First-principles data

With DFT-r2SCAN, we obtain for the (010) surface of Cr4CH2 (Pbam) a workfunction of 4.1 eV.
Calculations on Ti3O (R-3c) (start: r²SCAN) with G₀W₀@r2SCAN yield a hot-electron lifetime at 2 eV (G0W0) of 3.7 fs, a G0W0 electron inelastic mean free path at 2 eV of 0.8 nm, a τh at 2 eV (G₀W₀) of 3.3 fs, a hot-hole inelastic mean free path λh at 2 eV from one-shot GW of 0.6 nm and a G0W0 electron inelastic mean free path at 5 eV of 0.4 nm.
With r2SCAN with HSE06 band edges, we obtain for Sb vacancy in IrSbTe (P213) (remark: further charges may be stable) an E(+/0) - E_VBM of 0.61 eV, a donor ionization energy (+/0) of 0.65 eV, an acceptor ionization energy (0/-) of 1.04 eV and an E_CBM - E(0/-) of 0.22 eV.
Calculations on YSBr (Pmmn) with r2SCAN+D4 yield a sliding energy barrier of 4.02 meV/Å^2 and a sliding barrier ΔE_slide (larger value if there are two inequivalent gaps) of 4.02 meV/Å^2.
Calculations on VPaLiS4 (Imma) with DFT-r2SCAN yield a b-axis electron effective mass of 3.4 m_0, an a-axis electron effective mass of 5.0 m_0 and a c-axis electron effective mass of 44 m_0.
Calculations on Ti4ZnInC2 (P-6m2) with DFT (LDA) yield a mean atomic volume of 14 Å^3/atom.
With DFT-r2SCAN, we obtain for Sr2PdPt4Ga3 (P-4m2) a width of the hyperbolic frequency range of 0.00 eV and an average interband ε₂ between 800 and 2500 nm of 46.
With r2SCAN with hybrid band edges, we obtain for a-Sc0.8Al0.2O1.5 on top of 4H-SiC (remark: a learned potential made the glass) a VBM of 4H-SiC relative to Sc0.8Al0.2O1.5 of 2.122 eV.
Calculations on Ni2Cl5F3 (Cm) (on the lattice of Pd2Cl5F3) with DFT-PBEsol yield a density of states N(E) averaged over approximately EF ± 0.2 eV of 0.228 states/eV per atom and a highest spin magnetic moment among all atomic sites of 1.147 Bohr magnetons.
With DFT-r2SCAN, we obtain for Zn3Hf2Sc (P4/mmm) a ratio of absorption cross-section to particle volume for a small sphere suspended in water at wavelengths of 400 to 700 nm of 14 μm²/μm³ and a ratio of absorption cross-section to particle volume for a small sphere suspended in water at wavelengths of 700 to 1350 nm of 4.0 μm²/μm³.
With DFT-r2SCAN, we obtain for PdFeNi2O6 (R3) a mean atomic volume of 10 Å^3/atom.
With DFT-HSE06, we obtain for HgMg3O4 (Pmn21) a formation energy per atom of -2.1 eV per atom.
Calculations on TiSnO4 (Cm) with DFT-r2SCAN yield a static dielectric constant κ of 35.
Calculations on InPtRhLa (P-6m2) with DFT-r2SCAN yield a density of states at the Fermi level of 0.50 per eV per atom.
With evGW0@r2SCAN, we obtain for CsCl-type caesium bromide (under biaxial strain of -2.4% in the (110) plane) a calculated lowest direct bandgap of 7.338 eV. In experiments on unstrained CsBr (Pm-3m), the band gap is 7.3 eV.
With AM05, we obtain for Mo3Ti3Ge2Si (P-62m) (uniaxial strain ∥ [0001]: +2%) a calculated band gap Eg of 0.0 eV.